Simulation summary

AgAcOSe in P4/nmm by DFT (r2SCAN) -> cell volume 171.1 Å³, number of atoms in the cell 8, volume per atom 21.39 Å³
Be2HgSSe2 in Cmc21 by PET-MAD-S 1.6 (machine-learned potential) -> cell volume 467.2 Å³, number of formula units Z 4
AuLuGe in P63mc by DFT-PBE -> cell volume (6 atoms) 122.6 Å³
Mg29Ga2Te32 in P-42m by r2SCAN+rVV10 -> cell volume (63 atoms) 2101 Å³, volume per atom 33.35 Å³
Ga4InP2As3 in Imm2 by DFT-PBEsol -> cell volume 452.7 Å³, number of formula units Z 2
RbCd2GaO4 in I-42m by DFT (r2SCAN) -> cell volume 246.6 Å³, number of formula units Z 2
Al2Cu3Ag2 in C2/m by DFT-PBEsol -> cell volume 192.4 Å³, number of atoms in the cell 14
Co5Si3 in P63/mcm by DFT (r2SCAN) -> cell volume (16 atoms) 174.9 Å³